* NiSnF6 (space group R-3): r2SCAN+U shifted to the HSE06 gap refractive index at long wavelengths 1.50, electronic permittivity 2.26, refractive index at 589 nm 1.51, birefringence at long wavelengths 0.003, birefringence at 589 nm 0.003, Abbe number 65
* Bi2TeS2 (space group R3m): r2SCAN+rVV10 shifted to the HSE06 gap refractive index at long wavelengths 3.97, electronic permittivity 15.7, refractive index at 589 nm 5.12, birefringence at long wavelengths 0.305, birefringence at 589 nm 0.655, onset of direct absorption at 1 per μm 1.30 eV
* AcHS (space group P63/mmc): r2SCAN shifted to the HSE06 gap refractive index at long wavelengths 2.39, electronic permittivity 5.71, refractive index at 589 nm 2.49, birefringence at long wavelengths 0.051, birefringence at 589 nm 0.053, Abbe number 19
* cerium yttrium plutonium oxide (CeY2PuO8) (space group Pmmm): r2SCAN shifted to the HSE06 gap refractive index at long wavelengths 2.51, electronic permittivity 6.28, refractive index at 589 nm 3.03, birefringence at long wavelengths 0.179, birefringence at 589 nm 0.613, onset of direct absorption at 1 per μm 2.14 eV